Computed values

orthorhombic Pr2Ni2Pb (space group Cmmm) / r²SCAN / cell volume (10 atoms): 229.8 Å³